Compound  Space group  System  Functional  Remark  Result
PdRuBr6  C2/m, #12  -  HSE06  -  calculated energy gap 1.46 eV
Ru2PtAl3  P4/mmm, #123  -  PBEsol  -  near-Fermi-level density of states (DOS, window half-width ≈ 0.2 eV) 0.477 states/eV per atom; modulus of rigidity (Hill average) 104.7 GPa; isotropic Young's modulus in the Voigt–Reuss–Hill (VRH) scheme 270.2 GPa; elastic modulus C11 319.6 GPa; elastic modulus C12 176.7 GPa; elastic modulus C13 143.7 GPa
Sr5Ag  P4/mmm, #123  -  r2SCAN  -  shear elastic modulus 6.4 GPa; Young's modulus of elasticity 16.9 GPa; Poisson's ratio ν 0.32; theoretical density 3.24 g/cm³; bulk modulus of elasticity 15.5 GPa; universal anisotropy 5.6
Cs3TlGa2O6  C2/m, #12  -  PBEsol  -  bulk modulus B 98 GPa
TaFe6Ga  P4/mmm, #123  uniaxial [001] strain of +3%  PBEsol  -  net magnetization 1.42 μ_B/atom
orthorhombic-I ZrO2  Pbca  Ho on Zr's site, in the growth that favours it most  r2SCAN with HSE06 band edges  further charges may be stable  formation energy E_f of the defect with charge -1 for a Fermi level at the top of the valence band 2.74 eV
SiO2(100) [P41212] on top of cubic AlAs(110)  -  -  r2SCAN+rVV10 with HSE06 band edges  -  valence-band offset (SiO2 minus AlAs) -2.54 eV; conduction-band offset (SiO2 minus AlAs) 3.03 eV
WMo2S6  P3m1, #156  -  HSE06 + spin-orbit coupling  -  a-axis Seebeck coefficient αa (undoped, T = 900 K) -161 uV/K
MnPt8Zn2  C2/m  -  r2SCAN  -  net magnetization 0.00 μ_B/atom
C3H8N10O4  P-1  -  r2SCAN+rVV10  -  hole eff. mass (3° from [110]) 4.3 m0; hole eff. mass (19° from [1−1−1]) 48 m0
Pt7Sn  Fm-3m, #225  -  r2SCAN  -  smallest platinum–platinum separation d_min 2.82 Å; Pt–Sn nearest-neighbor distance 2.82 Å
Ca6HfS8  Fm-3m, #225  -  r2SCAN  -  min. optical phonon freq. at Γ (imag. as negative) 95.01 1/cm; average κL at room temperature 5.636 W/m·K; mean κ_lat of the monoisotopic crystal at room temperature 5.740 W/m·K
YMnTeO6  C2/c, #15  300 K  r2SCAN+U  -  lattice thermal conductivity κL 8.0 W/m·K; lattice thermal conductivity without isotope scattering 8.0 W/m·K; lattice thermal conductivity of a polycrystal with 100 nm grains 5.4 W/m·K; lattice thermal diffusivity (D_lat) 3.2 mm²/s; volumetric heat capacity at constant volume 2.48 MJ/(m³ K); heat-capacity-weighted phonon–phonon linewidth in per cent of frequency 1.4
Nb3Ru  P4/mmm  -  r2SCAN  -  ρλ along the worst axis 11.6 ×10⁻¹⁶ Ω m²
Ca3Ni3(AsO4)4  P21/c, #14  -  r2SCAN+U shifted to the HSE06 gap  -  refractive index at 589 nm in a direction 15° from the a axis 1.77; index of refraction for b-polarized light (589 nm) 1.79; principal refractive index at 589 nm (axis inclined 11° to c) 1.80
TiNbSnB  P-6m2, #187  -  r2SCAN  -  unscreened plasma energy of the conduction electrons 3.52 eV; smallest principal Drude plasma energy ħω_p 1.91 eV; lowest plasmon energy 18.40 eV; solar absorptivity of the opaque material 47 %; fraction of daylight transmitted by a 10-nm-thick film 20 %; spectral width of the hyperbolic regime 0.00 eV
Mn2FeAl3  P4/mmm, #123  -  r2SCAN + spin-orbit coupling  -  spin magnetization μ₀M 0.43 T
monolayer PtTeSe stacked on monolayer MoSTe  -  -  r2SCAN+rVV10  unreliable, as it has next to no gap  binding energy Eb 16.7 meV Å⁻²; interlayer distance d 3.62 Å
ZrP2O7  Pnnm  N on O's site, site 2c at 0 0.5 0, in the growth that favours it most  r2SCAN with HSE06 band edges  The perfect crystal gains by a distortion that a defect or a carrier set off in another calculation, so it is probably unstable at 0 K, and these numbers are for the undistorted form  formation energy E_f of the defect with charge 0 for a Fermi level at the top of the valence band 2.18 eV; formation energy E_f of the defect with charge -1 for a Fermi level at the top of the valence band 4.39 eV
LiAg2F6  C2/c, #15  -  r2SCAN  -  theoretical density 4.90 g/cm³; decomposition energy (negative if stable) 40 meV atom⁻¹; cohesive energy 3.06 eV/atom
Ni2Pd4Cu3  C2/m, #12  -  r2SCAN  -  volume per atom 13.0 A^3/atom
TlAgZrCl6  P-31c, #163  -  r2SCAN+rVV10  -  in-plane (ab) electron effective mass 1.9 m0; electron mass parallel to the c-axis 1.8 m0
YMgRh  Pnma, #62  -  r2SCAN  -  unscreened plasma energy of the conduction electrons 3.78 eV; smallest principal Drude plasma energy ħω_p 3.44 eV; lowest plasmon energy 12.22 eV; plasmonic quality factor −ε1/ε2 at 633 nm 0.12; solar absorptivity of the opaque material 40 %; fraction of daylight transmitted by a 10-nm-thick film 23 %
hexagonal Laves phase ZrV2  -  -  r2SCAN  -  magnetization 0.23 T; spin polarization P at the Fermi energy -16 %